First-principles data

rhombohedral PtVS2 (platinum vanadium sulfide) (R-3m) was studied in r2SCAN meta-GGA, where its unscreened free-carrier plasma energy ħω_p equals 3.81 eV, its lowest plasmon excitation energy equals 22.70 eV, its −ε_1/ε_2 at 633 nm equals 0.09, its solar-weighted absorptance of an optically thick sample equals 43 % and its mean imaginary part of the interband dielectric function from 800 to 2500 nm equals 34.